Compound & Space group & Theory & Result \\
\hline
La2Pt2Ag & Cmmm & MACE-MPA-0 (machine-learned potential) & unit cell volume 253.9 Å³; number of formula units Z 2 \\
rhombohedral Cd$_3$N$_2$ & R$\bar{3}$c & r2SCAN & unit cell volume (hexagonal axes, Z = 6) 468.1 Å³; volume per atom 15.60 Å³ \\
orthorhombic Pt$_4$RhNb & Cmmm & r2SCAN & volume of the conventional unit cell (12 atoms) 183.4 Å³ \\
orthorhombic Al$_2$PtPdY$_4$ & Pmm2 & PBEsol & cell volume (8 atoms) 181.8 Å³ \\
GeSi7 & P-4m2 & PET-OMat-S (machine-learned potential) & unit cell volume (8 atoms) 166.2 Å³ \\
rhombohedral CoFe & R$\bar{3}$m & PBEsol & cell volume V (hexagonal axes) 65.65 Å³; number of formula units Z 3; volume per atom 10.94 Å³ \\
RhPt2B & Pmmn & r2SCAN & volume of the unit cell (8 atoms) 104.5 Å³ \\
rhombohedral In$_2$PSb & R3m & PBEsol & conventional cell volume (hexagonal axes) 358.1 Å³; number of formula units Z 3 \\
tetragonal TiZrSr$_2$O$_6$ & P4mm & PBE & volume of the conventional unit cell 135.8 Å³; number of atoms in the cell 10 \\
PtSbS & P213 & LDA & conventional cell volume 230.8 Å³; number of formula units Z 4; volume per atom 19.23 Å³ \\
brezinaite (Cr$_3$S$_4$) & C2/m & PET-OMat-S (machine-learned potential) & cell volume V 230.8 Å³; number of formula units Z 2; volume per atom 16.48 Å³ \\
Zr2AgCd & P4/mmm & AM05 & conventional cell volume (Z = 1) 78.68 Å³ \\
tetragonal MgGeP$_2$ & I$\bar{4}$2d & PBE & unit cell volume 362.1 Å³; number of formula units Z 4; volume per atom 22.63 Å³ \\
rhombohedral Au$_3$Ni$_8$Sc & R3m & r2SCAN & unit-cell volume (hexagonal axes, Z = 3) 461.5 Å³ \\
tetragonal Ti$_4$HfBa$_2$O$_7$N$_2$ & I4/mmm & r2SCAN & cell volume (Z = 4) 803.8 Å³ \\
rhombohedral FeLaO$_3$ & R3m & r2SCAN & cell volume V (hexagonal axes, Z = 3) 180.7 Å³ \\
triclinic Hf$_3$CeO$_8$ & P$\bar{1}$ & r2SCAN & unit cell volume 293.3 Å³; number of formula units Z 2; volume per atom 12.22 Å³ \\
tetragonal Ga$_2$NiCuZr$_8$ & P422 & r2SCAN & unit cell volume (12 atoms) 234.9 Å³ \\
hexagonal SiC & P6$_3$/mmc & GFN1-xTB (tight binding) & volume of the unit cell 61.88 Å³; number of formula units Z 2 \\
tetragonal ZnCdO$_2$ & P$\bar{4}$m2 & PBEsol & unit cell volume 55.58 Å³; number of atoms in the cell 4; volume per atom 13.89 Å³ \\
Cu3Cd2In3Si4S16 & P-4 & r2SCAN & cell volume 629.7 Å³; number of formula units Z 1 \\
tetragonal TaTi & P4/mmm & PBEsol & unit cell volume 34.67 Å³; number of formula units Z 1; volume per atom 17.34 Å³ \\
monoclinic Al$_4$Pt$_2$Co & P2/m & r2SCAN & volume of the unit cell (14 atoms) 201.5 Å³; volume per atom 14.39 Å³ \\
monoclinic Pd$_2$Ni$_2$TiHf$_2$As$_4$ & Pm & r2SCAN & cell volume V 180.9 Å³; number of formula units Z 1; volume per atom 16.45 Å³ \\
hexagonal Zn$_4$Rh$_2$GeSi & P$\bar{6}$m2 & r2SCAN+D3(BJ) & conventional cell volume (8 atoms) 116.4 Å³ \\
tetragonal Ge$_3$Si$_2$C & I$\bar{4}$m2 & r2SCAN & cell volume (Z = 2) 216.1 Å³; volume per atom 18.01 Å³ \\
Zr6MoCu & Pmmm & BEEF-vdW & cell volume V (Z = 1) 166.2 Å³ \\
ZnTe & F-43m & PBEsol & unit cell volume (Z = 4) 223.4 Å³; volume per atom 27.92 Å³ \\
orthorhombic Th$_2$Ge$_3$Te & Ama2 & r2SCAN & unit-cell volume 613.4 Å³; number of formula units Z 4 \\
cubic Zn$_{11}$P$_6$S$_2$ & I$\bar{4}$3m & r2SCAN+rVV10 & unit cell volume (76 atoms) 1380 Å³ \\
chalcopyrite GaInSb$_2$ & - & HSE06 & conventional cell volume 509.0 Å³; number of atoms in the cell 16; volume per atom 31.81 Å³ \\
orthorhombic Sn$_3$S$_2$Se & Immm & PET-MAD-S 1.6 (machine-learned potential) & cell volume V (12 atoms) 307.6 Å³ \\